Th3N4(0001) grown on TeO2(110); r2SCAN+rVV10; work of separation: 1.31 J/m²; shortest distance across: 1.95 Å; interface dipole: 0.15 eV
AlB2-type CaGa2 (P6/mmm); r2SCAN; volume: 22.8 Å³/atom